[HSE06 with spin-orbit coupling] cesium palladium iodide Cs2PdI6 [I4/mmm]: signed inversion gap at the HSE06 level (positive if normal, negative if inverted) = 1.23 eV, Eg (HSE06+SOC) = 0.84 eV, HSE06 topological band gap = 0.00 eV
[HSE06 with spin-orbit coupling] silver oxide Ag2O [P42/mnm]: signed inversion gap at the HSE06 level (positive if normal, negative if inverted) = -0.82 eV